At the r²SCAN+rVV10 level, monoclinic HgAgKBr<sub>4</sub> (P2<sub>1</sub>/m) shows an average net Bader charge per K atom of 0.86 e, an average net Bader charge per Ag atom of 0.48 e, an average net Bader charge per Hg atom of 0.71 e and an average net Bader charge per Br atom of -0.51 e.
At the PET-OMat-S (machine-learned potential) level, B2 IrAl (Pm-3m) (-0.75% uniaxial strain along [001]) shows a minimum optical phonon frequency ω<sub>min</sub> at the Γ point (imaginary modes negative) of 279.6 1/cm.
According to r²SCAN+rVV10, the β-YF3-type YF<sub>3</sub>(111)–Rh(111) interface (remark: this method failed a lab check: a work of adhesion's change between two substrates) has an ideal work of separation of 0.710 J/m², a work of adhesion (limited to the metal's work of cohesion) of 0.711 J/m² and a contact angle of 137 deg.
At the r²SCAN+rVV10 level, glassy boron silicon aluminum oxynitride (B<sub>0.64</sub>Si<sub>0.19</sub>Al<sub>0.17</sub>O<sub>1.478</sub>N<sub>0.078</sub>) (remark: a learned potential made the glass) shows a high-frequency dielectric constant ε<sub>∞</sub> of 2.26 and a static relative permittivity of 4.21.